DFT results

a learned potential, harmonic, on a structure that the potential relaxed and DFT didn't gives monoclinic BeGaReO6 in P2_1 an upper-to-lower edge frequency ratio of the lowest phonon band gap (machine-learning potential, 1 if no gap) of 1.06, a ZPE (MLIP) of 83.6 meV/atom and a vibrational entropy at 298 K by a learned potential of 173.7 J/(mol K).
a learned potential, harmonic, on a structure that the potential relaxed and DFT didn't predicts that rhombohedral NaBa3SbO6 in R-3c (element: Sb) has an upper-to-lower edge frequency ratio of the lowest phonon band gap (machine-learning potential, 1 if no gap) of 1.04, a ZPE (MLIP) of 51.6 meV/atom, a vibrational entropy at 298 K by a learned potential of 274 J/(mol K), an average vibrational frequency of Sb from a machine-learning potential of 239 cm^-1 and a one-dimensional root-mean-square displacement of antimony at 298 K (MLIP) of 0.060 angstrom.
PET-OMat, harmonic (on a structure that the potential relaxed and DFT didn't) gives orthorhombic Ba2CuReO6 in Imm2 an upper-to-lower edge frequency ratio of the lowest phonon band gap (machine-learning potential, 1 if no gap) of 1.12, a ZPE (MLIP) of 48.9 meV/atom, a vibrational entropy at 298 K by a learned potential of 291 J/(mol K) and a MLIP harmonic CV(298 K) of 210 J/(mol K).
PET-MAD, harmonic (on a structure that the potential relaxed and DFT didn't) predicts that trigonal Ca2CdS3 in P-3m1 has an upper-to-lower edge frequency ratio of the lowest phonon band gap (machine-learning potential, 1 if no gap) of 1, a ZPE (MLIP) of 33.9 meV/atom, a vibrational entropy at 298 K by a learned potential of 187.8 J/(mol K) and a MLIP harmonic CV(298 K) of 139.2 J/(mol K).
PET-OMat, harmonic, on a structure that the potential relaxed and DFT didn't predicts that monoclinic (H3O)UO2(PO4) in P2_1/c has an upper-to-lower edge frequency ratio of the lowest phonon band gap (machine-learning potential, 1 if no gap) of 1.1, a ZPE (MLIP) of 131.4 meV/atom and a vibrational entropy at 298 K by a learned potential of 204 J/(mol K).
a learned potential, harmonic, on a structure that the potential relaxed and DFT didn't predicts that hexagonal NaYPt2P2 in P6_3/mmc has an upper-to-lower edge frequency ratio of the lowest phonon band gap (machine-learning potential, 1 if no gap) of 1.8, a ZPE (MLIP) of 31.4 meV/atom and a vibrational entropy at 298 K by a learned potential of 215.4 J/(mol K).
a learned potential, harmonic, on a structure that the potential relaxed and DFT didn't gives hexagonal Rb2NaP in P6_3/mmc an upper-to-lower edge frequency ratio of the lowest phonon band gap (machine-learning potential, 1 if no gap) of 1.13, a ZPE (MLIP) of 20.1 meV/atom and a vibrational entropy at 298 K by a learned potential of 178.8 J/(mol K).
a learned potential, harmonic, on a structure that the potential relaxed and DFT didn't gives monoclinic Li2ZnO2 in Cm an upper-to-lower edge frequency ratio of the lowest phonon band gap (machine-learning potential, 1 if no gap) of 1, a ZPE (MLIP) of 72.7 meV/atom and a vibrational entropy at 298 K by a learned potential of 80.5 J/(mol K).
a learned potential, harmonic, on a structure that the potential relaxed and DFT didn't gives La3SbSe3 in C2 an upper-to-lower edge frequency ratio of the lowest phonon band gap (machine-learning potential, 1 if no gap) of 1, a ZPE (MLIP) of 22.5 meV/atom and a vibrational entropy at 298 K by a learned potential of 280.7 J/(mol K).
a learned potential, harmonic, on a structure that the potential relaxed and DFT didn't gives SiH3Cl in Cmc21 an upper-to-lower edge frequency ratio of the lowest phonon band gap (machine-learning potential, 1 if no gap) of 3.2, a ZPE (MLIP) of 150.7 meV/atom and a vibrational entropy at 298 K by a learned potential of 108.0 J/(mol K).
a learned potential, harmonic, on a structure that the potential relaxed and DFT didn't gives hexagonal La2CBr in P6_3/mmc an upper-to-lower edge frequency ratio of the lowest phonon band gap (machine-learning potential, 1 if no gap) of 1.65, a ZPE (MLIP) of 31.9 meV/atom and a vibrational entropy at 298 K by a learned potential of 139.6 J/(mol K).
PET-OMat, harmonic, on a structure that the potential relaxed and DFT didn't predicts that cubic GdFe2H6 in Fm-3m (element: H) has an upper-to-lower edge frequency ratio of the lowest phonon band gap (machine-learning potential, 1 if no gap) of 1.22, a ZPE (MLIP) of 119.8 meV/atom, a vibrational entropy at 298 K by a learned potential of 130.5 J/(mol K), an average vibrational frequency of H from a machine-learning potential of 875 cm^-1, an average spring constant of hydrogen atoms from a machine-learned force field (MLFF) of 57 N/m and a one-dimensional root-mean-square displacement of hydrogen at 0 K (MLIP) of 0.1647 angstrom.
PET-MAD, harmonic (on a structure that the potential relaxed and DFT didn't) gives monoclinic Na2Zn4O5 in C2/m an upper-to-lower edge frequency ratio of the lowest phonon band gap (machine-learning potential, 1 if no gap) of 1.04, a ZPE (MLIP) of 53.8 meV/atom, a vibrational entropy at 298 K by a learned potential of 258 J/(mol K) and a MLIP harmonic CV(298 K) of 228 J/(mol K).
a learned potential, harmonic, on a structure that the potential relaxed and DFT didn't predicts that orthorhombic Pb2GaCl7 in Pmn2_1 has an upper-to-lower edge frequency ratio of the lowest phonon band gap (machine-learning potential, 1 if no gap) of 1.03, a ZPE (MLIP) of 26.5 meV/atom and a vibrational entropy at 298 K by a learned potential of 422 J/(mol K).
PET-MAD, harmonic (on a structure that the potential relaxed and DFT didn't) gives TlInF4 in Cmcm an upper-to-lower edge frequency ratio of the lowest phonon band gap (machine-learning potential, 1 if no gap) of 1.35, a ZPE (MLIP) of 38.0 meV/atom, a vibrational entropy at 298 K by a learned potential of 207.0 J/(mol K) and a MLIP harmonic CV(298 K) of 133.8 J/(mol K).